At the r2SCAN level, K2Po (I4/mmm, #139) shows a cell volume V (6 atoms) of 292.6 Å³.
According to r2SCAN+rVV10, Cd2(PO4)(OH) (P-1) has a volume of the conventional unit cell of 229.3 Å³ and a number of atoms in the cell of 18.
At the PET-OMat-S (machine-learned potential) level, HfTiMoCu (P4mm, #99) shows a volume of the conventional unit cell (Z = 1) of 66.16 Å³.
According to r2SCAN, Ti3Ir2PtBe6 (Immm) has a cell volume V of 273.6 Å³ and a number of atoms in the cell of 24.
According to PBEsol, ordered MgS0.625Se0.25Te0.125 (P3m1, #156) has a unit cell volume (16 atoms) of 393.6 Å³.
According to r2SCAN, Mn4CrS5 (Cmc21, #36) has a unit cell volume of 846.8 Å³ and a number of atoms in the cell of 40.
At the HSE06 level, ordered Cd0.5Hg0.5O (P63/mmc, #194) shows a unit cell volume of 133.0 Å³, a number of atoms in the cell of 8 and a volume per atom of 16.63 Å³.
According to r2SCAN+rVV10, SiH2ClI (Pna21, #33) has a volume of the unit cell (Z = 8) of 939.2 Å³ and a volume per atom of 23.48 Å³.
At the r2SCAN+rVV10 level, Cu2SnO5 (P21/c, #14) shows a unit cell volume (32 atoms) of 341.8 Å³.
According to r2SCAN, HfTaZn (Ima2, #46) has a unit cell volume of 213.1 Å³ and a number of atoms in the cell of 12.
According to r2SCAN, Co2Ni3Pt4 (C2/m, #12) has a volume of the conventional unit cell (18 atoms) of 235.1 Å³.
According to r2SCAN, Zr2AuGa (P4/mmm, #123) has a unit cell volume (Z = 1) of 76.03 Å³.